[DFT-r2SCAN] Cd₂MgSe₆Zn₃ (space group P3m1, trigonal): ΔE_f = -0.89 eV/atom
[SevenNet-0 (machine-learned potential)] WTaAl2 (space group Cmmm) (remark: doubtful: it relaxed to a cell whose proportions differ from the given one's by over 8%): softest optical mode frequency at q = 0 (negative if unstable) = 44.98 cm⁻¹
[r2SCAN with HSE06 band edges] HgMgO₂ (space group R-3m, rhombohedral), Al_Mg (remark: further charges may be stable): unpaired-spin count for q = +1 = 0.00, unpaired-spin count for q = 0 = 1
[DFT-HSE06] (10-11) NASICON-type CdO₂₄P₆Zr₄ surface, O-terminated, with O, P, O, O and Zr beneath, from the bulk band edges: surface IP = 9.86 eV
[DFT-r2SCAN] CoInLa₂Sn (space group P4/mmm, tetragonal), 119Sn Mössbauer spectrum: isomer shift (IS) at the Sn site relative to CaSnO₃ or SnO₂ = 2.06 mm/s, Sn Mössbauer ΔE_Q = 0.84 mm/s, V_zz(Sn) = -10.2 ×10²¹ V/m², quadrupole asymmetry parameter for tin = 0.00
[DFT-r2SCAN] BCu₂Pt₆ (space group Fm-3m, cubic): interband ε_2 at 3 eV = 9.4, interband ε_2 at 5 eV = 6.2
[r2SCAN+rVV10] Sr2NiGa (space group R3m): bare plasma frequency ω_pl = 3.84 eV, r.m.s. Fermi speed = 4.50 ×10⁵ m/s, product of resistivity and mean free path = 16.1 ×10⁻¹⁶ Ω m², ω_p,min = 2.86 eV, maximum plasma frequency = 4.25 eV, resistivity–mean free path product along the best axis = 13.6 ×10⁻¹⁶ Ω m²
[r2SCAN+rVV10 shifted to the HSE06 gap] CsNaP₃ (space group Fmmm, orthorhombic): calculated absorption threshold measured from the band-gap energy = 0.63 eV, energy at which direct absorption first reaches 10 per micrometre = 1.87 eV, α_direct at λ = 589 nm = 24 per μm, ideal PCE at 0.5 μm absorber thickness (direct transitions only) = 11.0 %
[HSE06+SOC] FSbSrZn (space group P4/nmm, tetragonal): Seebeck coefficient S_a of the undoped material at 300 K = -203 μV/K, Seebeck coefficient S_a of the undoped material at 600 K = -130 μV/K, Seebeck coefficient S_a of the undoped material at 900 K = -84 μV/K, intrinsic c-axis thermopower at 300 K = -659 μV/K, intrinsic c-axis thermopower at 600 K = -355 μV/K, intrinsic c-axis thermopower at 900 K = -237 μV/K
[r2SCAN on a learned potential's paths] rutile O₂Ru, O vacancy (V_O) diffusion, path: the easiest: barrier height for migration = 1.69 eV
[DFT-r2SCAN] NiPd₄Pt₄ (space group I4/mmm, tetragonal): smallest platinum–platinum separation d_min = 2.69 angstrom, first-neighbor distance r(Ni–Pt) = 2.72 angstrom, first-neighbor distance r(Ni–Pd) = 2.73 angstrom
[r2SCAN and HSE06] MnRh2Se4 (space group Fd-3m): static dielectric constant κ = 12.5